Within DFT-r2SCAN, Ir6Sn5B2 (P-62m) is found to have a thermal pressure coefficient along the a axis at 300 K of 5.2 MPa/K, a b-axis thermal pressure coefficient at 300 K of 5.2 MPa/K and a thermal pressure coefficient along the c axis at 300 K of 4.0 MPa/K.